Computed values

Boltzmann equation in the hybrid HSE06 gives FeY2SbO7 (Imma) (temperature: 300) (remark: without scattering by spins) a mean lattice thermal conductivity at 300 K by the Boltzmann equation in HSE06 of 2.01 W/(m K), a lattice thermal conductivity in its worst direction at 300 K by the Boltzmann equation in HSE06 of 1.85 W/(m K) and a ratio of the best direction's lattice thermal conductivity to the worst's at 300 K by the Boltzmann equation in HSE06 of 1.23.
Boltzmann equation in the hybrid HSE06 gives MoF3 (molybdenum(III) fluoride) (P6322) (temperature: 300) (remark: without scattering by spins) a mean lattice thermal conductivity at 300 K by the Boltzmann equation in HSE06 of 10.28 W/(m K), a lattice thermal conductivity in its worst direction at 300 K by the Boltzmann equation in HSE06 of 7.74 W/(m K) and a ratio of the best direction's lattice thermal conductivity to the worst's at 300 K by the Boltzmann equation in HSE06 of 1.98.
Boltzmann equation in the hybrid HSE06 predicts that SrPbDyTaO6 (P21/c) (temperature: 300) has a mean lattice thermal conductivity at 300 K by the Boltzmann equation in HSE06 of 1.39 W/(m K), a lattice thermal conductivity in its worst direction at 300 K by the Boltzmann equation in HSE06 of 1.31 W/(m K), a ratio of the best direction's lattice thermal conductivity to the worst's at 300 K by the Boltzmann equation in HSE06 of 1.15, a mean width of the phonons, as a share of their frequency, at 300 K by the Boltzmann equation in HSE06 of 4.87 % and a share of the lattice thermal conductivity that is tunnelling between modes at 300 K by the Boltzmann equation in HSE06 of 41.86 %.
Boltzmann equation in the hybrid HSE06 predicts that Ni5O8 (R-3m) (temperature: 300) (remark: without scattering by spins) has a mean lattice thermal conductivity at 300 K by the Boltzmann equation in HSE06 of 29.03 W/(m K), a lattice thermal conductivity in its worst direction at 300 K by the Boltzmann equation in HSE06 of 11.95 W/(m K) and a ratio of the best direction's lattice thermal conductivity to the worst's at 300 K by the Boltzmann equation in HSE06 of 3.14.